Simulation summary

r2SCAN run on MgZrPd₂Al₂ [P3̄m1] finished: avg. Bader vol. (Mg) = 5.6 Å³, avg. Bader vol. (Zr) = 15.3 Å³, avg. Bader vol. (Pd) = 28.9 Å³, avg. Bader vol. (Al) = 11.3 Å³
r2SCAN run on Rb2Pb3O6 [C2/m] finished: avg. Bader vol. (Rb) = 25.5 Å³, avg. Bader vol. (Pb) = 17.1 Å³, avg. Bader vol. (O) = 16.3 Å³
r2SCAN+rVV10 run on MgCdSeS [R3m] finished: avg. Bader vol. (Mg) = 6.7 Å³, avg. Bader vol. (Cd) = 21.1 Å³, avg. Bader vol. (Se) = 35.3 Å³, avg. Bader vol. (S) = 38.5 Å³
r2SCAN+rVV10 run on AgHgI [Pm] finished: avg. Bader vol. (Ag) = 20.7 Å³, avg. Bader vol. (Hg) = 30.2 Å³, avg. Bader vol. (I) = 38.6 Å³
r2SCAN run on Nd₅Ga₃ [I4/mcm] finished: avg. Bader vol. (Nd) = 26.0 Å³, avg. Bader vol. (Ga) = 32.1 Å³
r2SCAN+rVV10 run on C8H12Ag2FeN4O2S2 [P21/c] finished: avg. Bader vol. (Ag) = 27.7 Å³, avg. Bader vol. (Fe) = 7.8 Å³, avg. Bader vol. (C) = 12.0 Å³, avg. Bader vol. (O) = 14.4 Å³, avg. Bader vol. (N) = 16.7 Å³, avg. Bader vol. (H) = 5.8 Å³
r2SCAN run on ZrTiFe [Imma] finished: avg. Bader vol. (Zr) = 17.0 Å³, avg. Bader vol. (Ti) = 13.8 Å³, avg. Bader vol. (Fe) = 19.9 Å³
r2SCAN run on Sc2Pt3Ge2 [Pbam] finished: avg. Bader vol. (Sc) = 10.8 Å³, avg. Bader vol. (Pt) = 22.1 Å³, avg. Bader vol. (Ge) = 14.9 Å³
r2SCAN run on Th₂Cd₃Pb₃ [Pmmm] finished: avg. Bader vol. (Th) = 25.8 Å³, avg. Bader vol. (Cd) = 25.0 Å³, avg. Bader vol. (Pb) = 30.3 Å³
r2SCAN run on Ta₆Mo₃Ir [P2₁/m] finished: avg. Bader vol. (Ta) = 15.5 Å³, avg. Bader vol. (Mo) = 17.6 Å³, avg. Bader vol. (Ir) = 21.6 Å³
r2SCAN+rVV10 run on Ba₃Au₄Bi₂ [C2/m] finished: avg. Bader vol. (Ba) = 27.4 Å³, avg. Bader vol. (Au) = 30.6 Å³, avg. Bader vol. (Bi) = 36.4 Å³
r2SCAN+U run on vanadium fluorophosphate (V(PO₄)F) [C2/c] finished: avg. Bader vol. (V) = 6.7 Å³, avg. Bader vol. (P) = 2.7 Å³, avg. Bader vol. (O) = 14.6 Å³, avg. Bader vol. (F) = 13.1 Å³
r2SCAN+U run on Na₂UMoO₆ [P2₁/c] finished: avg. Bader vol. (Na) = 8.2 Å³, avg. Bader vol. (U) = 14.2 Å³, avg. Bader vol. (Mo) = 10.6 Å³, avg. Bader vol. (O) = 14.2 Å³
r2SCAN run on Sm2SnS5 [Pbam] finished: avg. Bader vol. (Sm) = 17.2 Å³, avg. Bader vol. (Sn) = 14.8 Å³, avg. Bader vol. (S) = 24.7 Å³
r2SCAN run on FeIrAl2 [Fm-3m] finished: avg. Bader vol. (Fe) = 14.5 Å³, avg. Bader vol. (Ir) = 27.1 Å³, avg. Bader vol. (Al) = 4.6 Å³
r2SCAN+rVV10 run on Y₃PdTe₂ [C2/m] finished: avg. Bader vol. (Y) = 16.8 Å³, avg. Bader vol. (Pd) = 35.2 Å³, avg. Bader vol. (Te) = 40.2 Å³
r2SCAN run on LiCu₂F₆ [P4₂/mnm] finished: avg. Bader vol. (Li) = 2.9 Å³, avg. Bader vol. (Cu) = 7.7 Å³, avg. Bader vol. (F) = 12.7 Å³
r2SCAN+rVV10 run on Na₃PbIn₃I₈ [R3̄m] finished: avg. Bader vol. (Na) = 10.2 Å³, avg. Bader vol. (Pb) = 27.1 Å³, avg. Bader vol. (In) = 32.3 Å³, avg. Bader vol. (I) = 52.8 Å³
r2SCAN run on RbK₃(NO₃)₄ [R32] finished: avg. Bader vol. (Rb) = 27.6 Å³, avg. Bader vol. (K) = 20.9 Å³, avg. Bader vol. (N) = 6.1 Å³, avg. Bader vol. (O) = 18.2 Å³
r2SCAN run on Mg₂Pt₃In [P3̄m1] finished: avg. Bader vol. (Mg) = 5.2 Å³, avg. Bader vol. (Pt) = 24.3 Å³, avg. Bader vol. (In) = 14.5 Å³
r2SCAN run on Sc₆AsP₃ [P2₁/m] finished: avg. Bader vol. (Sc) = 13.0 Å³, avg. Bader vol. (As) = 32.8 Å³, avg. Bader vol. (P) = 30.1 Å³
r2SCAN+rVV10 run on K₄In₂S₅ [P1̄] finished: avg. Bader vol. (K) = 22.3 Å³, avg. Bader vol. (In) = 18.9 Å³, avg. Bader vol. (S) = 37.6 Å³
r2SCAN+rVV10 run on C9H16BF4FeN5O3 [Cc] finished: avg. Bader vol. (Fe) = 11.1 Å³, avg. Bader vol. (B) = 1.0 Å³, avg. Bader vol. (C) = 9.3 Å³, avg. Bader vol. (O) = 16.3 Å³, avg. Bader vol. (N) = 11.8 Å³, avg. Bader vol. (H) = 6.2 Å³
r2SCAN+U+rVV10 run on Cs₂MnI₄ [P2₁/m] finished: avg. Bader vol. (Cs) = 41.3 Å³, avg. Bader vol. (Mn) = 16.1 Å³, avg. Bader vol. (I) = 56.4 Å³
r2SCAN run on C15 LaNi₂ finished: avg. Bader vol. (La) = 19.4 Å³, avg. Bader vol. (Ni) = 14.7 Å³
r2SCAN+U run on Tl₂UF₇ [C2/c] finished: avg. Bader vol. (Tl) = 30.6 Å³, avg. Bader vol. (U) = 14.2 Å³, avg. Bader vol. (F) = 14.9 Å³
r2SCAN run on Cu₂MnSn₃S₈ [R3̄m] finished: avg. Bader vol. (Cu) = 14.6 Å³, avg. Bader vol. (Mn) = 11.1 Å³, avg. Bader vol. (Sn) = 14.8 Å³, avg. Bader vol. (S) = 24.9 Å³
r2SCAN run on Na₂TiSe₃ [C2/m] finished: avg. Bader vol. (Na) = 9.4 Å³, avg. Bader vol. (Ti) = 9.9 Å³, avg. Bader vol. (Se) = 35.4 Å³
r2SCAN+rVV10 run on TlGdP₂Se₆ [P2₁] finished: avg. Bader vol. (Tl) = 29.5 Å³, avg. Bader vol. (Gd) = 17.8 Å³, avg. Bader vol. (P) = 14.7 Å³, avg. Bader vol. (Se) = 30.7 Å³
r2SCAN run on Zr₉Cu₂P₄ [P4/mbm] finished: avg. Bader vol. (Zr) = 17.0 Å³, avg. Bader vol. (Cu) = 16.3 Å³, avg. Bader vol. (P) = 21.3 Å³
r2SCAN+rVV10 run on PdSbTe [P2₁/c] finished: avg. Bader vol. (Pd) = 19.4 Å³, avg. Bader vol. (Sb) = 25.4 Å³, avg. Bader vol. (Te) = 29.3 Å³
r2SCAN run on Ti₂NiIr₂AgAl₂ [P4̄m2] finished: avg. Bader vol. (Ti) = 9.2 Å³, avg. Bader vol. (Ni) = 14.5 Å³, avg. Bader vol. (Ir) = 26.1 Å³, avg. Bader vol. (Ag) = 17.5 Å³, avg. Bader vol. (Al) = 6.3 Å³